Calculated properties

Compound	Space group	Theory	Result
Ca4 Ga3 Zn1	Pmm2	DFT-r2SCAN	field gradient Vzz (Zn) 7.45 ×10²¹ V/m²; field gradient's asymmetry (Zn) 0.76; quadrupole coupling size (Zn) 22.0 MHz; highest NQR line (Zn) 6.05 MHz
BaYAg10	Pmmm	DFT-r2SCAN	field gradient Vzz (Ba) 8.79 ×10²¹ V/m²; field gradient's asymmetry (Ba) 0.00; quadrupole coupling size (Ba) 50.2 MHz; highest NQR line (Ba) 25.1 MHz; field gradient Vzz (Y) 6.54 ×10²¹ V/m²; field gradient's asymmetry (Y) 0.33
Ag1 Al1 Au4 Sc2	R-3m	DFT-r2SCAN	field gradient Vzz (Al) -0.58 ×10²¹ V/m²; field gradient's asymmetry (Al) 0.00; quadrupole coupling size (Al) 2.07 MHz; highest NQR line (Al) 0.620 MHz
Al5As2PSe3	Pmm2	DFT-r2SCAN	field gradient Vzz (As) 1.36 ×10²¹ V/m²; field gradient's asymmetry (As) 0.82; quadrupole coupling size (As) 10.2 MHz; highest NQR line (As) 5.64 MHz; field gradient Vzz (P) 0.23 ×10²¹ V/m²; field gradient's asymmetry (P) 0.18
C2 Ga1 N1 Nb4	P-6m2	DFT-r2SCAN	field gradient Vzz (Ga) -14.7 ×10²¹ V/m²; field gradient's asymmetry (Ga) 0.00; quadrupole coupling size (Ga) 60.6 MHz; highest NQR line (Ga) 30.3 MHz; field gradient Vzz (C) 0.33 ×10²¹ V/m²; field gradient's asymmetry (C) 0.00
Br11 Hg5 K1	C2/m	r²SCAN+rVV10	field gradient Vzz (K) -1.28 ×10²¹ V/m²; field gradient's asymmetry (K) 0.52; quadrupole coupling size (K) 1.86 MHz; highest NQR line (K) 0.971 MHz
Mn4 Nb1 Ru1	F-43m	DFT-r2SCAN	field gradient Vzz (Nb) -3.98 ×10²¹ V/m²; field gradient's asymmetry (Nb) 0.00; quadrupole coupling size (Nb) 30.8 MHz; highest NQR line (Nb) 5.13 MHz; field gradient Vzz (Mn) -3.29 ×10²¹ V/m²; field gradient's asymmetry (Mn) 0.35
CrVO4	C2/m	r²SCAN+U	field gradient Vzz (Cr) 2.14 ×10²¹ V/m²; field gradient's asymmetry (Cr) 0.74; quadrupole coupling size (Cr) 7.77 MHz; highest NQR line (Cr) 4.22 MHz; field gradient Vzz (V) -3.41 ×10²¹ V/m²; field gradient's asymmetry (V) 0.02
C10H16Cl2N4O8	P-1	r²SCAN+rVV10	field gradient Vzz (Cl) 0.60 ×10²¹ V/m²; field gradient's asymmetry (Cl) 0.46; quadrupole coupling size (Cl) 1.19 MHz; highest NQR line (Cl) 0.613 MHz
Cr1 Ge6 Ti2	C222	DFT-r2SCAN	field gradient Vzz (Ti) 1.21 ×10²¹ V/m²; field gradient's asymmetry (Ti) 0.01; quadrupole coupling size (Ti) 7.20 MHz; highest NQR line (Ti) 1.54 MHz; field gradient Vzz (Cr) -0.55 ×10²¹ V/m²; field gradient's asymmetry (Cr) 0.38
Ho2O2(CN2)	P-3m1	DFT-r2SCAN	field gradient Vzz (N) 1.53 ×10²¹ V/m²; field gradient's asymmetry (N) 0.00; quadrupole coupling size (N) 0.755 MHz; highest NQR line (N) 0.567 MHz
Sc3Mg	Immm	DFT-r2SCAN	field gradient Vzz (Mg) 0.08 ×10²¹ V/m²; field gradient's asymmetry (Mg) 0.23; quadrupole coupling size (Mg) 0.390 MHz; highest NQR line (Mg) 0.116 MHz